Calculated properties

1. PdSnSe2 (space group Pmn21), (111) surface: r2SCAN+rVV10 surface energy σ 0.59 J/m2
2. ordered SrPd₂Ge₁.₅Si₀.₅ (space group P4̄m2, #115): r²SCAN number of electrons in occupied 4d states per Pd atom 9.3, palladium 4d band centre (filled states only, Fermi level at zero) -3.63 eV, number of electrons in occupied 4s states per Ge atom 1.5, germanium 4s band centre (filled states only, Fermi level at zero) -8.74 eV, number of electrons in occupied 4p states per Ge atom 3.0, germanium 4p band centre (filled states only, Fermi level at zero) -3.01 eV
3. HoB₃O₆ (space group R3̄, #148): r2SCAN+rVV10 density 4.48 g/cm^3, energy relative to the most stable decomposition products 139 meV per atom
4. BiB3O6 (space group Pca21), Bi vacancy: r2SCAN with HSE06 band edges (remark: further charges may be stable) ZPL position for electron capture by a center of charge -2 3.34 eV, Franck-Condon shift dFC for capture of an electron by a center of charge -2 1.50 eV, ⟨ħω⟩ (e⁻ capture, initial q = -2) 78 meV, lower bound to the Huang-Rhys S factor for electron capture at a centre in charge state -2 19.1, classical energy barrier to non-radiative electron capture by the defect in charge state -2 0.56 eV, emission maximum assuming radiative electron capture by a center of charge -2 1.84 eV